First-principles data

## LiCd2 (Immm)
DFT-r2SCAN results
cell volume V: 114.3 Å³
number of formula units Z: 2

## Mn2Ti2CSi2 (I4/mmm)
PET-OMat-S (machine-learned potential) results
cell volume V: 177.8 Å³
number of atoms in the cell: 14
volume per atom: 12.70 Å³

## CsCl-type MgLa
MACE-MPA-0 (machine-learned potential) results
cell volume V: 62.32 Å³
number of formula units Z: 1

## La$_3$ScO$_6$ (lanthanum scandium oxide) (P2$_1$/c, monoclinic)
DFT-HSE06 results
cell volume V (20 atoms): 303.6 Å³

## Re$_4$MnAlB$_2$ (rhenium manganese aluminum boride) (P$\bar{6}$m2, hexagonal)
DFT-r2SCAN results
cell volume V: 100.6 Å³
number of formula units Z: 1

## Ti2NbW3Al10 (P4mm)
PET-MAD-S 1.6 (machine-learned potential) results
cell volume V: 247.0 Å³
number of atoms in the cell: 16
volume per atom: 15.44 Å³

## CsAlMo$_2$O$_8$ (cesium aluminum molybdenum oxide) (P$\bar{3}$m1, trigonal)
DFT-PBE results
cell volume V: 231.0 Å³
number of formula units Z: 1

## Sb$_3$GaN$_4$ (P3m1, trigonal)
N12 results
cell volume V (8 atoms): 119.9 Å³
volume per atom: 14.98 Å³

## CoCu2Al (Cmmm)
SevenNet-l3i5 (machine-learned potential) results
cell volume V: 97.86 Å³
number of atoms in the cell: 8
volume per atom: 12.23 Å³

## Rh-Co-Al compound Rh$_2$CoAl$_3$ (P4/mmm, tetragonal)
MACE-MPA-0 (machine-learned potential) results
cell volume V (Z = 1): 77.47 Å³

## C14H14N4Se6 (P-1)
HSE06+D3(BJ) results
cell volume V (Z = 1): 412.7 Å³

## ordered ThNBr$_{0.75}$Cl$_{0.25}$ (I4mm, tetragonal)
DFT-PBEsol results
cell volume V: 482.9 Å³
number of atoms in the cell: 24
volume per atom: 20.12 Å³

## hematite (Fe$_2$O$_3$)
rigid-ion Morse (force field) results
cell volume V (hexagonal axes): 285.1 Å³
number of formula units Z: 6

## Ca$_2$LaN$_2$ (calcium lanthanum nitride) (R$\bar{3}$m, rhombohedral)
DFT-PBEsol results
cell volume V (hexagonal axes): 324.2 Å³
number of formula units Z: 3

## SmCuW2O8 (P-1)
DFT-r2SCAN results
cell volume V: 311.0 Å³
number of atoms in the cell: 24

## Ta2Co2AlSb (I-42d)
DFT-HSE06 results
cell volume V (24 atoms): 386.9 Å³

## HgAl$_2$S$_4$ (mercury aluminum sulfide) (Fd$\bar{3}$m, cubic)
DFT-HSE06 results
cell volume V: 1093 Å³
number of atoms in the cell: 56

## Ga$_3$AlAsSb$_2$P (Pm, monoclinic)
DFT (LDA) results
cell volume V: 193.9 Å³
number of formula units Z: 1

## LaBi$_5$O$_9$ (lanthanum bismuth oxide) (Cm, monoclinic)
r2SCAN+rVV10 results
cell volume V: 495.9 Å³
number of formula units Z: 2

## PtPdNi2Si2 (P4mm)
vdW-DF-C09 results
cell volume V: 76.02 Å³
number of formula units Z: 1

## Pb$_3$Hg$_5$Te$_8$ (lead mercury telluride) (P3m1, trigonal)
DFT-r2SCAN results
cell volume V (Z = 1): 634.2 Å³

## W$_2$MoSi$_6$ (tungsten molybdenum silicide) (C2/m, monoclinic)
DFT-PBEsol results
cell volume V: 240.3 Å³
number of atoms in the cell: 18

## ZrTiZn$_2$Cu$_2$In$_2$ (P$\bar{4}$m2, tetragonal)
vdW-DF3-opt2 results
cell volume V: 130.3 Å³
number of formula units Z: 1

## K2NiCoH6 (P-3m1, No. 164)
DFT-HSE06 results
cell volume V (Z = 1): 126.3 Å³